First-principles data

## Fm$\bar{3}$m Rb$_{2}$O(111) on a F$\bar{4}$3m InP(110) substrate
r2SCAN+rVV10 with HSE06 band edges results
valence-band offset (film minus the substrate): 0.996 eV
conduction-band offset (film minus the substrate): 2.36 eV

## P4$_{2}$/nmc HfO$_{2}$(001) on a P$\bar{4}$2$_{1}$m BaS$_{3}$(001) substrate
r2SCAN+rVV10 with HSE06 band edges results
valence-band offset (film minus the substrate): -2.05 eV
conduction-band offset (film minus the substrate): 1.81 eV

## Fd$\bar{3}$m Si(111) on a P2$_{1}$3 RuSi(100) substrate, coincidence cell 2
r2SCAN+rVV10 with HSE06 band edges results
valence-band offset (film minus the substrate): -0.578 eV
conduction-band offset (film minus the substrate): -0.159 eV

## I$\bar{4}$2d ZnGeAs$_{2}$(110) on a Fd$\bar{3}$m Ge(110) substrate
DFT-HSE06 results
remark: not checked against measurements
valence-band offset (film minus the substrate): -0.48 eV
conduction-band offset (film minus the substrate): -0.15 eV

## Pnma GeSe(001) on an Ama2 Sr$_{2}$GeSe$_{4}$(100) substrate
r2SCAN+rVV10 with HSE06 band edges results
valence-band offset (film minus the substrate): 1.50 eV
conduction-band offset (film minus the substrate): 0.20 eV

## P$\bar{4}$m2 CdZnTe$_{2}$(100) [zincblende (110)] on a Pnma CaSnO$_{3}$(100) substrate
r2SCAN+rVV10 with HSE06 band edges results
valence-band offset (film minus the substrate): 2.32 eV
conduction-band offset (film minus the substrate): -0.36 eV

## P-43m Cu3TaS4(100) on C2/c Bi2Ti4O11(100)
r2SCAN+rVV10 with HSE06 band edges results
valence-band offset (film minus the substrate): 1.99 eV
conduction-band offset (film minus the substrate): 1.28 eV

## Pm-3m SrTiO3(100) on Pnma CaTiO3(010)
r2SCAN+rVV10 with HSE06 band edges results
valence-band offset (film minus the substrate): 0.509 eV
conduction-band offset (film minus the substrate): -0.0816 eV

## R3m BaTiO$_{3}$(11$\bar{2}$0) on a Fm$\bar{3}$m CaF$_{2}$(110) substrate, coincidence cell 2
r2SCAN+rVV10 with HSE06 band edges results
valence-band offset (film minus the substrate): 2.87 eV
conduction-band offset (film minus the substrate): -2.96 eV

## Cmc2$_{1}$ Si$_{2}$N$_{2}$O(110) on a F$\bar{4}$3m SiC(110) substrate
r2SCAN+rVV10 with HSE06 band edges results
valence-band offset (film minus the substrate): -1.24 eV
conduction-band offset (film minus the substrate): 3.19 eV

## R-3 CrBr3(0001) on P63mc ZnO(0001)A
r2SCAN+rVV10 with HSE06 band edges results
valence-band offset (film minus the substrate): -1.28 eV
conduction-band offset (film minus the substrate): -0.797 eV

## Fm$\bar{3}$m KF(100) on a F$\bar{4}$3m CdTe(110) substrate
r2SCAN+rVV10 with HSE06 band edges results
valence-band offset (film minus the substrate): -3.68 eV
conduction-band offset (film minus the substrate): 3.43 eV

## P2$_{1}$/m Bi$_{2}$In$_{4}$S$_{9}$(001) on a R$\bar{3}$m KLaO$_{2}$(10$\bar{1}$4) substrate
r2SCAN+rVV10 with HSE06 band edges results
valence-band offset (film minus the substrate): 0.456 eV
conduction-band offset (film minus the substrate): -2.37 eV

## Fm$\bar{3}$m Mg$_{2}$Ge(111) on an I4/mmm Bi$_{2}$O$_{2}$Se(101) substrate
r2SCAN+rVV10 with HSE06 band edges results
valence-band offset (film minus the substrate): 1.56 eV
conduction-band offset (film minus the substrate): 1.03 eV

## Pbam Bi2Al4O9(010) on P-4m2 InGaSb2(100) [zincblende (110)]
r2SCAN+rVV10 with HSE06 band edges results
valence-band offset (film minus the substrate): -2.84 eV
conduction-band offset (film minus the substrate): 0.91 eV

## P$\bar{4}$m2 HgCdTe$_{2}$(100) [zincblende (110)] on an I4$_{1}$/a ZrGeO$_{4}$(112) substrate
r2SCAN+rVV10 with HSE06 band edges results
valence-band offset (film minus the substrate): 2.97 eV
conduction-band offset (film minus the substrate): -2.42 eV

## I4/m Ba2CaWO6(001) on P-4m2 AlInP2(100) [zincblende (110)]
r2SCAN+rVV10 with HSE06 band edges results
valence-band offset (film minus the substrate): -2.50 eV
conduction-band offset (film minus the substrate): -0.44 eV